Simulation summary

| crystal | symmetry | theory | reflectance (450 nm) [%] | reflectance (550 nm) [%] | reflectance (633 nm) [%] | reflectance (650 nm) [%] |
|---|---|---|---|---|---|---|
| Sr₂CaPd₄Sn₃ | P4̄m2, no. 115 | DFT (r2SCAN) | 40 | 48 | 60 | 60 |
| ScHf₃Zr₃ | P6₃/m, no. 176 | DFT (r2SCAN) | 57 | 59 | 57 | 56 |